Calculated properties

Compound  Symmetry  System  Theory  Remark  Electron work function [eV]
Mn4Rh3Pt  P4/mmm  (112) surface  r²SCAN  -  4.47
TlCa3 (111) surface  #225  terminated by half a plane of Ca, with Ca and Ca beneath  r²SCAN  -  2.91
AlFe3Si2 (01-12) surface  #164  no spin  r²SCAN  -  4.83
Zn3Ti3N (100) surface  #227  terminated by 4 Ti, with Ti beneath  r²SCAN  -  3.65
Cu3SrO4 (001) surface  #123  terminated by half a plane of Sr, with Cu3O4 beneath  r²SCAN  -  2.06
InCuEr (10-10) surface  #189  In-terminated, with Cu beneath  r²SCAN  -  4.38
iron germanide (FeGe)  #123  (101) slab  r²SCAN  -  4.25
RuSi2 (001) surface  #64  terminated by half a plane of Si, with Ru beneath  r²SCAN  -  4.55
ordered Zr0.5Ti0.5C (11-20) surface  #166  6.4 Å film  HSE  -  3.44
VZr2C (11-20) surface  #194  4.8 Å film  r²SCAN  doubtful  3.29
Zr2N (301) surface  #136  -  r²SCAN  -  3.09
Cu4ScP2 (11-20) surface  #166  7.8 Å film  r2SCAN+rVV10  -  4.27
WTiP2 (10-10) surface  #164  -  r²SCAN  -  4.64
Nb2ZrC2 (103) surface  #71  Nb-terminated, with ZrC2 beneath  r²SCAN  -  3.81
Al4Cr3 (103) surface  #139  terminated by half a plane of Cr, with Cr and Al beneath  r²SCAN  -  3.99
ordered Ta0.5Nb0.5W2 (11-20) surface  #164  6.8 Å film  GGA-PBEsol  -  4.77
SnCu3 (11-20) surface  #194  5.5 Å film  LDA  -  4.44
Pd3Fe (101) surface  #139  Pd-terminated, with Pd and Fe beneath  r²SCAN  -  4.59
ZnBa2 (101) surface  #139  terminated by half a plane of Zn, with Ba beneath  r2SCAN+rVV10  -  2.75
Zn4Rb3As4Br (001) surface  #123  -  GGA-PBEsol  -  1.91
Ga3Pd2La (10-11) surface  #191  terminated by half a plane of Pd, with LaGa2 beneath  r²SCAN  -  3.64
In2RhLi (100) surface  #225  terminated by half a plane of In, with LiRh beneath  r²SCAN  -  3.61
Ru2Sc3Li (10-10) surface  #164  -  r²SCAN  -  2.98
GaPt2Ti2Sb (001) surface  #122  terminated by half a plane of Pt, with Ti2GaSb beneath  r²SCAN  -  4.17